First-principles data

Within MACE-MPA-0+D3(BJ) (machine-learned potential), Te₂O₂SeS in Pm is found to have an energy of mixing from TeOSe and TeOS in the P21/m structure of -4.568 meV/atom.